First-principles data

CsCmSiS4 [Pnma]
functional: r2SCAN+rVV10
cell volume V (28 atoms): 749.8 Å³

Ga2SSe2 [P-3m1]
functional: rev-vdW-DF2
unit cell volume (5 atoms): 107.0 Å³
volume per atom: 21.40 Å³

Pb3CdS4 [Imm2]
functional: optB88-vdW
unit cell volume (Z = 2): 425.0 Å³
volume per atom: 26.56 Å³

SrPbMo2O8 [I-4]
functional: DFT (PBEsol)
unit cell volume: 349.4 Å³
number of formula units Z: 2
volume per atom: 14.56 Å³

LaPdCu2 [R3m]
functional: DFT (PBEsol)
volume of the conventional unit cell (hexagonal axes, Z = 3): 224.7 Å³
volume per atom: 18.72 Å³

Si5C3 [Amm2]
functional: r2SCAN meta-GGA
remark: doubtful: it relaxed to a cell whose proportions differ from the given one's by over 8%
unit-cell volume (Z = 2): 200.3 Å³

Ag3NbS3Se [R3m]
functional: PET-OMat-S (machine-learned potential)
cell volume (hexagonal axes): 684.8 Å³
number of formula units Z: 3

GeHfO3 [Pm-3m]
functional: HSE06 hybrid DFT
conventional cell volume (Z = 1): 67.69 Å³